Computed values

Compound & Symmetry & Functional & Average distance from the Na site to its 4 nearest neighbors [angstrom] \\
\hline
Ba2Na2Te2Se & C2/m & HSE06 & 3.036 \\